formula & symmetry & system & method & result \\
\hline
tetragonal PdInGa$_5$ & P4/mmm & - & DFT-r2SCAN & resistivity times mean free path along worst axis 9.60 ×10⁻¹⁶ Ω m² \\
orthorhombic K$_2$BaNpO$_5$ & Immm & - & DFT-r2SCAN & volume 18.2 Å³ per atom \\
monoclinic NiPtSi$_2$ & P2$_1$/m & - & PBEsol + SOC & electron phonon coupling lambda 0.39; three lowest branches share of lambda 21 %; superconducting temperature 0.30 K; superconducting temperature anisotropic 0.35 K; superconducting temperature by McMillan's formula 0.36 K; superconducting temperature by Allen and Dynes formula 0.36 K \\
melilite Sr$_2$CoSi$_2$O$_7$ & - & - & r2SCAN+U & electron effective mass 0.47 electron masses \\
triclinic Cu$_5$PdCl$_{12}$ & P-1 & - & DFT-HSE06 & sizes of the largest moments within atomic spheres (Cu) 0.65 μB; sizes of the largest moments within atomic spheres (Cl) 0.15 μB \\
monoclinic RbEuBeF$_6$ & P2$_1$/m & 151Eu nuclear gamma resonance (NGR) spectrum & DFT-r2SCAN & isomer shift against EuF3 (Eu) 1.9 mm/s \\
tetragonal Ba$_2$Zn$_4$AlGe$_3$ & P-4m2 & - & DFT-r2SCAN & mean Bader basin volume (Ba) 25.5 Å³; mean Bader basin volume (Zn) 18.1 Å³; mean Bader basin volume (Al) 18.3 Å³; mean Bader basin volume (Ge) 24.9 Å³ \\
tetragonal LiMgBN$_2$ & I-4m2 & - & DFT-HSE06 & theoretical least direct gap 4.70 eV \\
Rb2LiIrBr6 & P-3m1 & on the lattice of Cs2LiIrBr6 & DFT-PBEsol & lowest optical phonon at the zone centre (negative if imaginary) 12.83 cm⁻¹; mean electronic relative permittivity 3.480; long-wavelength refractive index (mean over directions) 1.865; birefringence (extraordinary less ordinary index) -0.006 \\
fischesserite Ag$_3$AuSe$_2$ & - & vacancy on the Au sublattice, in the growth regime where the defect forms most readily & r2SCAN with HSE06 band edges & formation energy with Fermi level in mid gap 0.68 eV \\
orthorhombic Sr$_2$PtAs$_2$ & Immm & - & DFT-r2SCAN & width of the hyperbolic range of photon energy 0.00 eV; chroma C* 6; lightness L* 67.3; redness a* 4; yellowness b* -5; share of sunlight that a flat surface absorbs 60 % \\
1L h-BN on a PtTe$_2$ electrode & - & - & r2SCAN+rVV10 & unrelaxed work of separation 0.250 J/m²; spacing 3.62 Å; work function of the contact 4.380 eV; change of vacuum level on adding the sheet -0.221 eV \\